rhombohedral Ca4GeSi (space group R-3m, #166) | r²SCAN + SOC (remark: The undoped crystal's own electrons and holes change the coefficient by 10 μV/K or more up to 10¹⁹ per cm³ at 600 K and up to 10²⁰ at 900 K, and the second set's often at heavier doping and lower temperature too. Those values, of which some even have their sign reversed, hang on the gap, and on giving electrons and holes the same relaxation time. r2SCAN usually makes a gap too narrow) | Seebeck coefficient at zero doping and T = 600 K: -500 μV K⁻¹ | Seebeck coefficient at zero doping and T = 900 K: -351 μV K⁻¹
monoclinic Cu2HgSnSe2S2 (space group C2, #5) | r²SCAN + SOC (remark: The undoped crystal's own electrons and holes change the coefficient by 10 μV/K or more up to 10¹⁹ per cm³ at 300 K, up to 10²⁰ at 600 K and up to 10²⁰ at 900 K, and the second set's often at heavier doping and lower temperature too. Those values, of which some even have their sign reversed, hang on the gap, and on giving electrons and holes the same relaxation time. r2SCAN can close a real gap. HSE06 gives these bands a gap of 0.49 eV) | Seebeck coefficient α (undoped, direction of maximum σ, T = 300 K): -39 μV K⁻¹ | Seebeck coefficient α (undoped, direction of maximum σ, T = 600 K): -40 μV K⁻¹ | Seebeck coefficient α (undoped, direction of maximum σ, T = 900 K): -51 μV K⁻¹ | undoped Seebeck coefficient along the second-best conducting direction at room temperature: -47 μV K⁻¹ | undoped Seebeck coefficient along the second-best conducting direction at 600 K: -34 μV K⁻¹ | undoped Seebeck coefficient along the second-best conducting direction at 900 K: -41 μV K⁻¹
anti-K2NiF4-type Ba4Sb2O | HSE06 + SOC | intrinsic Seebeck coefficient along the a axis at 600 K: -86 μV K⁻¹ | intrinsic Seebeck coefficient along the a axis at 900 K: -110 μV K⁻¹ | Seebeck coefficient along c at zero doping and T = 600 K: -719 μV K⁻¹ | Seebeck coefficient along c at zero doping and T = 900 K: -512 μV K⁻¹
orthorhombic Ag2SnTeS2 (space group Cmc2_1, #36) | r²SCAN + SOC (remark: The undoped crystal's own electrons and holes change the coefficient by 10 μV/K or more up to 10¹⁸ per cm³ at 600 K and up to 10¹⁹ at 900 K, and the second set's often at heavier doping and lower temperature too. Those values, of which some even have their sign reversed, hang on the gap, and on giving electrons and holes the same relaxation time. r2SCAN usually makes a gap too narrow. HSE06 gives these bands a gap of 1.06 eV) | intrinsic Seebeck coefficient along the a axis at room temperature: -777 μV K⁻¹ | intrinsic Seebeck coefficient along the a axis at 600 K: -390 μV K⁻¹ | intrinsic Seebeck coefficient along the a axis at 900 K: -266 μV K⁻¹ | thermoelectric power of the undoped crystal parallel to the b axis at room temperature: -597 μV K⁻¹ | thermoelectric power of the undoped crystal parallel to the b axis at 600 K: -290 μV K⁻¹ | thermoelectric power of the undoped crystal parallel to the b axis at 900 K: -194 μV K⁻¹
triclinic BaAu2GeSeS3 (space group P1, #1) | HSE06 + SOC | Seebeck coefficient at zero doping and T = 900 K: -138 μV K⁻¹
rhombohedral GeSb2Se4 (space group R-3m, #166) | HSE06 + SOC | intrinsic Seebeck coefficient along the a axis at room temperature: -83 μV K⁻¹ | intrinsic Seebeck coefficient along the a axis at 600 K: -33 μV K⁻¹ | intrinsic Seebeck coefficient along the a axis at 900 K: -17 μV K⁻¹ | Seebeck coefficient along c at zero doping and T = 300 K: 118 μV K⁻¹ | Seebeck coefficient along c at zero doping and T = 600 K: 153 μV K⁻¹ | Seebeck coefficient along c at zero doping and T = 900 K: 200 μV K⁻¹
CaRhF5 (space group C2/c) | r²SCAN + SOC (remark: The undoped crystal's own electrons and holes change the coefficient by 10 μV/K or more up to 10¹⁹ per cm³ at 900 K, and the second set's often at heavier doping and lower temperature too. Those values, of which some even have their sign reversed, hang on the gap, and on giving electrons and holes the same relaxation time. r2SCAN usually makes a gap too narrow. HSE06 gives these bands a gap of 3.11 eV; The holes are so heavy that they may hop rather than move in bands, which the calculation assumes) | Seebeck coefficient at zero doping and T = 600 K: -855 μV K⁻¹ | Seebeck coefficient at zero doping and T = 900 K: -650 μV K⁻¹
chalcopyrite GaAlAs2 | HSE06 + SOC | intrinsic Seebeck coefficient along the a axis at 900 K: -263 μV K⁻¹ | Seebeck coefficient along c at zero doping and T = 900 K: -245 μV K⁻¹
Tl2O (space group R-3m) | HSE06 + SOC | Seebeck coefficient at zero doping and T = 600 K: -202 μV K⁻¹ | Seebeck coefficient at zero doping and T = 900 K: -163 μV K⁻¹
monoclinic BiSb3Te6 (space group Cm, #8) | HSE06 + SOC | Seebeck coefficient at zero doping and T = 300 K: 32 μV K⁻¹ | Seebeck coefficient at zero doping and T = 600 K: 39 μV K⁻¹ | Seebeck coefficient at zero doping and T = 900 K: 31 μV K⁻¹
monoclinic In2Te5 (space group C2/m, #12) | r²SCAN + SOC (remark: The undoped crystal's own electrons and holes change the coefficient by 10 μV/K or more up to 10¹⁹ per cm³ at 900 K, and the second set's often at heavier doping and lower temperature too. Those values hang on the gap, and on giving electrons and holes the same relaxation time. r2SCAN usually makes a gap too narrow) | Seebeck coefficient at zero doping and T = 600 K: -167 μV K⁻¹ | Seebeck coefficient at zero doping and T = 900 K: -164 μV K⁻¹
monoclinic Al3AsTe3 (space group Cm, #8) | HSE06 + SOC | Seebeck coefficient at zero doping and T = 600 K: -319 μV K⁻¹ | Seebeck coefficient at zero doping and T = 900 K: -250 μV K⁻¹
orthorhombic Sr3Mo2N6 (space group Imm2, #44) | r²SCAN + SOC (remark: The undoped crystal's own electrons and holes change the coefficient by 10 μV/K or more up to 10¹⁸ per cm³ at 900 K, and the second set's often at heavier doping and lower temperature too. Those values hang on the gap, and on giving electrons and holes the same relaxation time. r2SCAN usually makes a gap too narrow. HSE06 gives these bands a gap of 2.00 eV) | intrinsic Seebeck coefficient along the a axis at 900 K: -753 μV K⁻¹ | thermoelectric power of the undoped crystal parallel to the b axis at 900 K: 292 μV K⁻¹ | Seebeck coefficient along c at zero doping and T = 900 K: 410 μV K⁻¹
hexagonal BiInO2 (space group P6_3/mmc, #194) | r²SCAN + SOC (remark: The undoped crystal's own electrons and holes change the coefficient by 10 μV/K or more up to 10²¹ per cm³ at 300 K, up to 10²¹ at 600 K and up to 10²¹ at 900 K, and the second set's often at heavier doping and lower temperature too. Those values, of which some even have their sign reversed, hang on the overlap, and on giving electrons and holes the same relaxation time. r2SCAN can close a real gap) | Seebeck coefficient at zero doping and T = 300 K: 0 μV K⁻¹ | Seebeck coefficient at zero doping and T = 600 K: 1 μV K⁻¹ | Seebeck coefficient at zero doping and T = 900 K: 1 μV K⁻¹
tetragonal AgCu2TaS4 (space group P-42m, #111) | r²SCAN + SOC | Seebeck coefficient along c at zero doping and T = 900 K: 552 μV K⁻¹
tetragonal AgBiOS (space group P4/nmm, #129) | r²SCAN + SOC (remark: The undoped crystal's own electrons and holes change the coefficient by 10 μV/K or more up to 10¹⁸ per cm³ at 600 K and up to 10¹⁹ at 900 K, and the second set's often at heavier doping and lower temperature too. Those values, of which some even have their sign reversed, hang on the gap, and on giving electrons and holes the same relaxation time. r2SCAN usually makes a gap too narrow. HSE06 gives these bands a gap of 1.12 eV) | intrinsic Seebeck coefficient along the a axis at 600 K: -177 μV K⁻¹ | intrinsic Seebeck coefficient along the a axis at 900 K: -150 μV K⁻¹ | Seebeck coefficient along c at zero doping and T = 600 K: -308 μV K⁻¹ | Seebeck coefficient along c at zero doping and T = 900 K: -212 μV K⁻¹
triclinic ScPSe2S2 (space group P-1, #2) | r²SCAN + SOC | Seebeck coefficient α (undoped, direction of maximum σ, T = 900 K): -642 μV K⁻¹ | undoped Seebeck coefficient along the second-best conducting direction at 900 K: -515 μV K⁻¹ | thermoelectric power of the undoped crystal along its least conducting principal axis at 900 K: 305 μV K⁻¹
orthorhombic Zr2CuGe4 (space group Cmcm, #63) | r²SCAN + SOC (remark: The undoped crystal's own electrons and holes change the coefficient by 10 μV/K or more up to 10²¹ per cm³ at 300 K, up to 10²¹ at 600 K and up to 10²¹ at 900 K, and the second set's often at heavier doping and lower temperature too. Those values hang on the overlap, and on giving electrons and holes the same relaxation time) | intrinsic Seebeck coefficient along the a axis at room temperature: 7 μV K⁻¹ | intrinsic Seebeck coefficient along the a axis at 600 K: 11 μV K⁻¹ | intrinsic Seebeck coefficient along the a axis at 900 K: 13 μV K⁻¹ | thermoelectric power of the undoped crystal parallel to the b axis at room temperature: 10 μV K⁻¹ | thermoelectric power of the undoped crystal parallel to the b axis at 900 K: 25 μV K⁻¹
monoclinic AgBSe2 (space group C2/c, #15) | r²SCAN + SOC | Seebeck coefficient α (undoped, direction of maximum σ, T = 900 K): 206 μV K⁻¹ | undoped Seebeck coefficient along the second-best conducting direction at 900 K: 64 μV K⁻¹ | thermoelectric power of the undoped crystal along its least conducting principal axis at 900 K: -259 μV K⁻¹
orthorhombic BaSr3Ge2 (space group Pmc2_1, #26) | HSE06 + SOC | intrinsic Seebeck coefficient along the a axis at room temperature: -62 μV K⁻¹ | intrinsic Seebeck coefficient along the a axis at 600 K: -134 μV K⁻¹ | intrinsic Seebeck coefficient along the a axis at 900 K: -179 μV K⁻¹ | thermoelectric power of the undoped crystal parallel to the b axis at room temperature: -611 μV K⁻¹ | thermoelectric power of the undoped crystal parallel to the b axis at 600 K: -397 μV K⁻¹ | thermoelectric power of the undoped crystal parallel to the b axis at 900 K: -304 μV K⁻¹
tetragonal Zr2Pd2InSb (space group I-42d, #122) | r²SCAN + SOC (remark: The undoped crystal's own electrons and holes change the coefficient by 10 μV/K or more up to 10¹⁹ per cm³ at 600 K and up to 10²⁰ at 900 K, and the second set's often at heavier doping and lower temperature too. Those values, of which some even have their sign reversed, hang on the gap, and on giving electrons and holes the same relaxation time. HSE06 gives these bands a gap of 0.63 eV) | Seebeck coefficient at zero doping and T = 300 K: -312 μV K⁻¹ | Seebeck coefficient at zero doping and T = 600 K: -191 μV K⁻¹ | Seebeck coefficient at zero doping and T = 900 K: -158 μV K⁻¹
BeAlB (space group F-43m) | r²SCAN + SOC (remark: The undoped crystal's own electrons and holes change the coefficient by 10 μV/K or more up to 10²⁰ per cm³ at 300 K, up to 10²⁰ at 600 K and up to 10²⁰ at 900 K, and the second set's often at heavier doping and lower temperature too. Those values hang on the gap, and on giving electrons and holes the same relaxation time. r2SCAN can close a real gap. HSE06 gives these bands a gap of 0.24 eV) | Seebeck coefficient at zero doping and T = 300 K: 25 μV K⁻¹ | Seebeck coefficient at zero doping and T = 600 K: 21 μV K⁻¹ | Seebeck coefficient at zero doping and T = 900 K: 18 μV K⁻¹
half-Heusler YNiBi (space group F-43m, #216) | HSE06 + SOC | Seebeck coefficient at zero doping and T = 300 K: 52 μV K⁻¹ | Seebeck coefficient at zero doping and T = 600 K: 1 μV K⁻¹ | Seebeck coefficient at zero doping and T = 900 K: -17 μV K⁻¹
monoclinic LaP5 (space group P2_1/m, #11) | r²SCAN + SOC (remark: The undoped crystal's own electrons and holes change the coefficient by 10 μV/K or more up to 10¹⁸ per cm³ at 300 K, up to 10¹⁹ at 600 K and up to 10²⁰ at 900 K, and the second set's often at heavier doping and lower temperature too. Those values, of which some even have their sign reversed, hang on the gap, and on giving electrons and holes the same relaxation time. r2SCAN usually makes a gap too narrow. HSE06 gives these bands a gap of 0.61 eV) | Seebeck coefficient at zero doping and T = 300 K: -21 μV K⁻¹ | Seebeck coefficient at zero doping and T = 600 K: -43 μV K⁻¹ | Seebeck coefficient at zero doping and T = 900 K: -42 μV K⁻¹
monoclinic Bi3AsTe3 (space group P2_1/m, #11) | r²SCAN + SOC (remark: The undoped crystal's own electrons and holes change the coefficient by 10 μV/K or more up to 10²⁰ per cm³ at 300 K, up to 10²¹ at 600 K and up to 10²¹ at 900 K, and the second set's often at heavier doping and lower temperature too. Those values, of which some even have their sign reversed, hang on the overlap, and on giving electrons and holes the same relaxation time. r2SCAN can close a real gap. HSE06 gives these bands no gap) | thermoelectric power of the undoped crystal along its least conducting principal axis at room temperature: -106 μV K⁻¹ | thermoelectric power of the undoped crystal along its least conducting principal axis at 600 K: -104 μV K⁻¹ | thermoelectric power of the undoped crystal along its least conducting principal axis at 900 K: -101 μV K⁻¹
YZnAsO (space group P4/nmm) | r²SCAN + SOC | intrinsic Seebeck coefficient along the a axis at 900 K: 269 μV K⁻¹ | Seebeck coefficient along c at zero doping and T = 900 K: -565 μV K⁻¹
SrYAgSe3 (space group Cmcm) | r²SCAN + SOC | Seebeck coefficient at zero doping and T = 900 K: -134 μV K⁻¹
orthorhombic AlSiP3 (space group Pnma, #62) | HSE06 + SOC | Seebeck coefficient at zero doping and T = 600 K: -128 μV K⁻¹ | Seebeck coefficient at zero doping and T = 900 K: -81 μV K⁻¹
monoclinic AgGaSeS (space group Cc, #9) | r²SCAN + SOC | Seebeck coefficient α (undoped, direction of maximum σ, T = 600 K): -589 μV K⁻¹ | Seebeck coefficient α (undoped, direction of maximum σ, T = 900 K): -474 μV K⁻¹ | undoped Seebeck coefficient along the second-best conducting direction at 600 K: -868 μV K⁻¹ | undoped Seebeck coefficient along the second-best conducting direction at 900 K: -562 μV K⁻¹ | thermoelectric power of the undoped crystal along its least conducting principal axis at 600 K: -777 μV K⁻¹ | thermoelectric power of the undoped crystal along its least conducting principal axis at 900 K: -524 μV K⁻¹
orthorhombic BaAsF (space group Cmcm, #63) | r²SCAN + SOC (remark: The undoped crystal's own electrons and holes change the coefficient by 10 μV/K or more up to 10²⁰ per cm³ at 300 K, up to 10²¹ at 600 K and up to 10²¹ at 900 K, and the second set's often at heavier doping and lower temperature too. Those values, of which some even have their sign reversed, hang on the overlap, and on giving electrons and holes the same relaxation time. r2SCAN can close a real gap. HSE06 gives these bands no gap) | intrinsic Seebeck coefficient along the a axis at room temperature: -2 μV K⁻¹ | intrinsic Seebeck coefficient along the a axis at 600 K: -5 μV K⁻¹ | intrinsic Seebeck coefficient along the a axis at 900 K: -9 μV K⁻¹ | thermoelectric power of the undoped crystal parallel to the b axis at room temperature: 1 μV K⁻¹ | thermoelectric power of the undoped crystal parallel to the b axis at 600 K: 8 μV K⁻¹ | thermoelectric power of the undoped crystal parallel to the b axis at 900 K: 10 μV K⁻¹
Cu3TaSe2S2 (space group Cmm2) | r²SCAN + SOC | intrinsic Seebeck coefficient along the a axis at 900 K: 87 μV K⁻¹ | thermoelectric power of the undoped crystal parallel to the b axis at 900 K: 220 μV K⁻¹ | Seebeck coefficient along c at zero doping and T = 900 K: 136 μV K⁻¹
orthorhombic Cs2Pt3S4 (space group Fmmm, #69) | r²SCAN + SOC | Seebeck coefficient at zero doping and T = 900 K: -458 μV K⁻¹